Simulation summary

Sc5ZrP6 [C2/m] / DFT-r2SCAN / E_above_hull 0.0 meV/atom / cohesion energy 5.53 eV/atom / density of states at the Fermi level 0.17 per eV per atom / bare Sommerfeld coefficient 4.8 mJ/(mol K²) / ρ 3.71 g/cm^3
intermetallic TiAu, (100) slab, about 14 Å thick, with platinum in place of the outermost gold / PBEsol+DMFT / γ 9.886 mJ/(mol K²)
Mg3TlN [Pm-3m] / PET-OMAD-S (machine-learned potential) / lowest ω_opt(Γ) (< 0 if imaginary) 120.3 cm-1 / α_V/3 (300 K) 14.70 ×10⁻⁶ K⁻¹ / Grüneisen parameter at 300 K 1.438 / Cp (300 K) 113.65 J/(mol K) / entropy (298.15 K) 145.70 J/(mol K)
copper nickel selenide (Cu3NiSe4) [P-43m, no. 215] / DFT-r2SCAN / E_above_hull 76 meV/atom / cohesion energy 3.49 eV/atom / density of states at the Fermi level 0.69 per eV per atom / bare Sommerfeld coefficient 13.04 mJ/(mol K²) / ρ 5.73 g/cm^3
C16 NiZr2 / PBEsol+DMFT / γ 7.836 mJ/(mol K²); vs measured: Sommerfeld coefficient = 14.55 mJ/(mol K²) (CuAl2 type)
amorphous Fe68B26Zr6 / DFT-r2SCAN (remark: a learned potential made the glass) / vibrational contribution to the entropy at 300 K 2.86 k_B per atom / zero point energy E_ZP 52.3 meV/atom
intermetallic Y11In9Ga4 [Cmmm, no. 65] / DFT-r2SCAN / E_above_hull 30 meV/atom / cohesion energy 3.91 eV/atom / density of states at the Fermi level 0.35 per eV per atom / bare Sommerfeld coefficient 19.7 mJ/(mol K²) / ρ 6.31 g/cm^3
ordered In0.5Al0.5S [I4/mcm, no. 140] / PET-OMAD-S (machine-learned potential) / entropy (298.15 K) 63.70 J/(mol K)